{"compound": "CsCl-type ScCd", "method": "PET-OMat-S (machine-learned potential)", "cell volume V [Å³]": 44.56, "number of atoms in the cell": 2, "volume per atom [Å³]": 22.28}
{"compound": "Y2Pd2Pb", "space_group": "P4/mbm", "method": "PBE", "cell volume [Å³]": 228.7, "number of formula units Z": 2}
{"compound": "Pd₄Pt₂Ag", "space_group": "No. 166", "method": "r2SCAN", "volume of the unit cell (hexagonal axes, 21 atoms) [Å³]": 321.1}
{"compound": "CaSnS₂", "space_group": "No. 123", "method": "SevenNet-l3i5 (machine-learned potential)", "volume of the conventional unit cell [Å³]": 96.47, "number of atoms in the cell": 4}
{"compound": "ScGa", "space_group": "No. 62", "method": "r2SCAN", "volume of the conventional unit cell [Å³]": 158.7, "number of formula units Z": 4}
{"compound": "Ac₃O₄Br", "space_group": "No. 123", "method": "PBEsol", "volume of the conventional unit cell (8 atoms) [Å³]": 170.6}
{"compound": "Li₅Ni₂O₂F₅", "space_group": "No. 139", "method": "r2SCAN+U", "volume of the conventional unit cell [Å³]": 237.4, "number of atoms in the cell": 28}
{"compound": "calcium chromite", "space_group": "No. 51", "method": "HSE06", "volume of the conventional unit cell (28 atoms) [Å³]": 325.4, "volume per atom [Å³]": 11.62}
{"compound": "BaAl₂SnO₆", "space_group": "No. 121", "method": "revTPSS", "unit cell volume [Å³]": 219.6, "number of formula units Z": 2}
{"compound": "cubic SnTiO3", "space_group": "Pm-3m", "method": "PBEsol", "cell volume V (5 atoms) [Å³]": 59.33}
{"compound": "CsInSe", "space_group": "No. 63", "method": "HSE06", "unit cell volume (12 atoms) [Å³]": 442.3, "volume per atom [Å³]": 36.86}
{"compound": "TaNi2As2", "space_group": "P-3m1", "method": "r2SCAN", "unit cell volume (Z = 1) [Å³]": 75.40}
{"compound": "B₂CS", "space_group": "No. 122", "method": "HSE06", "conventional cell volume [Å³]": 139.1, "number of formula units Z": 4, "volume per atom [Å³]": 8.696}
{"compound": "Rb₂Fe₃O₂(BO₃)₂", "space_group": "No. 5", "method": "r2SCAN", "volume of the unit cell (30 atoms) [Å³]": 419.1}
{"compound": "Ba₃BiMnF₅", "space_group": "No. 129", "method": "r2SCAN+U", "unit cell volume (20 atoms) [Å³]": 446.4}
{"compound": "Tl₃SnSbSe₄", "space_group": "No. 8", "method": "r2SCAN+rVV10", "cell volume V [Å³]": 552.1, "number of atoms in the cell": 18, "volume per atom [Å³]": 30.67}
{"compound": "LiTa6Nb12C15S6", "space_group": "P-31m", "method": "r2SCAN", "unit-cell volume [Å³]": 518.0, "number of atoms in the cell": 40}
{"compound": "YRhPdIn", "space_group": "No. 216", "method": "PBEsol", "conventional cell volume (16 atoms) [Å³]": 290.7, "volume per atom [Å³]": 18.17}
{"compound": "Ba₅Bi₂O₂", "space_group": "No. 123", "method": "r2SCAN", "unit cell volume (Z = 1) [Å³]": 310.5, "volume per atom [Å³]": 34.50}
{"compound": "Cd₃BeS₂Se₂", "space_group": "No. 156", "method": "PBEsol+U", "unit cell volume [Å³]": 189.2, "number of formula units Z": 1, "volume per atom [Å³]": 23.65}
{"compound": "Au₄PbGeP₄", "space_group": "No. 38", "method": "PET-OMat-S (machine-learned potential)", "unit cell volume [Å³]": 419.0, "number of atoms in the cell": 20}
{"compound": "Rb2PdF3Cl", "space_group": "Amm2", "method": "PBEsol", "conventional cell volume (14 atoms) [Å³]": 311.5}
{"compound": "cubic Sr2Si", "space_group": "Fm-3m", "method": "SevenNet-l3i5 (machine-learned potential)", "volume of the conventional unit cell (Z = 4) [Å³]": 454.8}
{"compound": "cuprite (red copper oxide)", "method": "r2SCAN+U+rVV10", "unit cell volume (Z = 2) [Å³]": 76.68, "volume per atom [Å³]": 12.78}